Simulation summary

Calculations on ZrNiAl-type HfPRu with r²SCAN yield an interband imaginary permittivity ε″ at 0.5 eV of 37, an interband imaginary permittivity ε″ at 0.75 eV of 35, an interband imaginary permittivity ε″ at 1 eV of 22, an interband imaginary permittivity ε″ at 1.25 eV of 26, an interband imaginary permittivity ε″ at 1.5 eV of 20 and an interband imaginary permittivity ε″ at 2 eV of 20.

With r²SCAN, we obtain for B₂BaRh₃ [P6/mmm] an interband imaginary permittivity ε″ at 3 eV of 11 and an interband imaginary permittivity ε″ at 5 eV of 6.7.

Calculations on Co₅Nb₃ [Cmmm] with r²SCAN yield an interband imaginary permittivity ε″ at 0.5 eV of 51, an interband imaginary permittivity ε″ at 0.75 eV of 42, an interband imaginary permittivity ε″ at 1 eV of 36, an interband imaginary permittivity ε″ at 1.25 eV of 31, an interband imaginary permittivity ε″ at 1.5 eV of 31 and an interband imaginary permittivity ε″ at 2 eV of 29.

With r²SCAN, we obtain for Hf₂RhV₃ [R3̄m] an interband imaginary permittivity ε″ at 3 eV of 16 and an interband imaginary permittivity ε″ at 5 eV of 8.9.

With r²SCAN, we obtain for Fe2Ga [P-62m] an interband imaginary permittivity ε″ at 3 eV of 13 and an interband imaginary permittivity ε″ at 5 eV of 6.9.

With r²SCAN, we obtain for HfNi₂Sb [P6₃/mmc] an interband imaginary permittivity ε″ at 3 eV of 16 and an interband imaginary permittivity ε″ at 5 eV of 13.

With r²SCAN, we obtain for AgGa₂Y₃ [P3̄m1] an interband imaginary permittivity ε″ at 3 eV of 13 and an interband imaginary permittivity ε″ at 5 eV of 5.9.

With r²SCAN, we obtain for Ba₅SrZn₆ [Cmmm] an interband imaginary permittivity ε″ at 0.5 eV of 43, an interband imaginary permittivity ε″ at 0.75 eV of 32, an interband imaginary permittivity ε″ at 1 eV of 27, an interband imaginary permittivity ε″ at 1.25 eV of 17, an interband imaginary permittivity ε″ at 1.5 eV of 11 and an interband imaginary permittivity ε″ at 2 eV of 13.

With r²SCAN, we obtain for HoRuSi [Pnma] an interband imaginary permittivity ε″ at 0.5 eV of 42, an interband imaginary permittivity ε″ at 0.75 eV of 31, an interband imaginary permittivity ε″ at 1 eV of 24, an interband imaginary permittivity ε″ at 1.25 eV of 22, an interband imaginary permittivity ε″ at 1.5 eV of 19 and an interband imaginary permittivity ε″ at 2 eV of 18.

Calculations on CuPd₆Te [C2/m] with r²SCAN yield an interband imaginary permittivity ε″ at 3 eV of 11 and an interband imaginary permittivity ε″ at 5 eV of 5.7.

Calculations on As₃P₂Sc₆Se [C2/m] with r²SCAN yield an interband imaginary permittivity ε″ at 0.5 eV of 0.72, an interband imaginary permittivity ε″ at 0.75 eV of 1.1, an interband imaginary permittivity ε″ at 1 eV of 3.5, an interband imaginary permittivity ε″ at 1.25 eV of 7.7, an interband imaginary permittivity ε″ at 1.5 eV of 9.4 and an interband imaginary permittivity ε″ at 2 eV of 11.

With r²SCAN, we obtain for B₃C₂Y₂ [Cmmm] an interband imaginary permittivity ε″ at 0.5 eV of 17, an interband imaginary permittivity ε″ at 0.75 eV of 11, an interband imaginary permittivity ε″ at 1 eV of 8.4, an interband imaginary permittivity ε″ at 1.25 eV of 7.4, an interband imaginary permittivity ε″ at 1.5 eV of 8.4 and an interband imaginary permittivity ε″ at 2 eV of 7.5.

With r2SCAN+rVV10, we obtain for CaSb [P-62m] an interband imaginary permittivity ε″ at 3 eV of 5.1 and an interband imaginary permittivity ε″ at 5 eV of 10.

Calculations on La₂P₄Rh₃Ti [P4̄m2] with r²SCAN yield an interband imaginary permittivity ε″ at 0.5 eV of 42, an interband imaginary permittivity ε″ at 0.75 eV of 40, an interband imaginary permittivity ε″ at 1 eV of 23, an interband imaginary permittivity ε″ at 1.25 eV of 17, an interband imaginary permittivity ε″ at 1.5 eV of 19 and an interband imaginary permittivity ε″ at 2 eV of 19.

Calculations on MoTa₂V [P4/mmm] with r²SCAN yield an interband imaginary permittivity ε″ at 3 eV of 20 and an interband imaginary permittivity ε″ at 5 eV of 15.

Calculations on B₃MoSc [Cmcm] with r²SCAN yield an interband imaginary permittivity ε″ at 0.5 eV of 52, an interband imaginary permittivity ε″ at 0.75 eV of 39, an interband imaginary permittivity ε″ at 1 eV of 35, an interband imaginary permittivity ε″ at 1.25 eV of 31, an interband imaginary permittivity ε″ at 1.5 eV of 29 and an interband imaginary permittivity ε″ at 2 eV of 21.